First-principles data

We ran HSE06 on Ca₃MgZn₃ [#44] and found that its formation energy is -0.15 eV per atom.
We ran r2SCAN on MoTeO₆ [#148] and found that its electron Frohlich coupling is 1.65, its electron polaron binding is 133 meV, its electron polaron mass is 1.0 m_e, its hole Frohlich coupling is 3.81, its hole polaron binding is 319 meV and its hole polaron mass is 9.7 m_e.
We ran r2SCAN on Ca₄PdCu [#15] and found that its plasma frequency is 2.98 eV, its rms Fermi velocity is 4.32 ×10⁵ m/s, its resistivity times mean free path is 25.5 ×10⁻¹⁶ Ω m², its lowest plasma frequency is 2.57 eV, its highest plasma frequency is 3.57 eV and its resistivity times mean free path along best axis is 18.7 ×10⁻¹⁶ Ω m².
We ran r2SCAN on La₂ScIn [#11] and found that its calculated band gap is 0.00 eV.